B2 AlCo by GGA-PBEsol => cell volume 22.49 Å³, number of atoms in the cell 2
defect chalcopyrite Ga₂HgS₄ by CHGNet 0.3.0 (machine-learned potential) => cell volume 333.9 Å³, number of formula units Z 2
NaSr2LaS4 in P2/m by DFT-LDA => cell volume (8 atoms) 198.6 Å³
GaAsS₄ in I4̄, No. 82 by r2SCAN meta-GGA => cell volume 289.6 Å³, number of formula units Z 2
C₉H₇N₅ in P1̄, No. 2 by r2SCAN+rVV10 => conventional cell volume (42 atoms) 412.9 Å³
zinc-blende GaN in F-43m by r2SCAN meta-GGA => cell volume 91.50 Å³, number of atoms in the cell 8
Ge₃Cl₂Br₄ in P3̄m1, No. 164 by rev-vdW-DF2 => unit cell volume (Z = 1) 253.8 Å³, volume per atom 28.20 Å³
Rh₄NbHf₅ in P4/mmm, No. 123 by r2SCAN meta-GGA => conventional cell volume 176.9 Å³, number of atoms in the cell 10, volume per atom 17.69 Å³
ScTe₃ in P3̄m1, No. 164 by r2SCAN+D4 => unit-cell volume 250.5 Å³, number of atoms in the cell 8
B2 CoHf in Pm3̄m, No. 221 by PET-OMat-S (machine-learned potential) (remark: not the ground state) => unit-cell volume 31.49 Å³, number of formula units Z 1
Ca2NiNb2O8 in C2/c by r2SCAN+U => cell volume V 626.6 Å³, number of atoms in the cell 52
AlGa₄As₃Sb₂ in Cm, No. 8 by GGA-PBEsol => conventional cell volume 504.2 Å³, number of atoms in the cell 20